| Crystal | Space group | Case | Functional | Remark | Result |
|---|---|---|---|---|---|
| La2O(CN2)2 | C2/c, #15 | CB electrons | HSE06 + spin-orbit coupling | - | maximum PF/τ at 300 K 11 ×10¹⁰ W/(m K² s); maximum PF/τ at 600 K 26 ×10¹⁰ W/(m K² s); maximum PF/τ at 900 K 35 ×10¹⁰ W/(m K² s) |
| CuInS2 | R3m, #160 | free holes | r²SCAN + spin-orbit coupling | The undoped crystal's own electrons and holes change the coefficient by 10 μV/K or more up to 10²⁰ per cm³ at 300 K, up to 10²⁰ at 600 K and up to 10²¹ at 900 K, and the second set's often at heavier doping and lower temperature too. Those values, of which some even have their sign reversed, hang on the overlap, and on giving electrons and holes the same relaxation time. r2SCAN can close a real gap. HSE06 gives these bands a gap of 0.02 eV | (S²σ/τ)_max at T = 600 K subject to abs(S) ≥ 100 μV/K 20 ×10¹⁰ W/(m K² s) |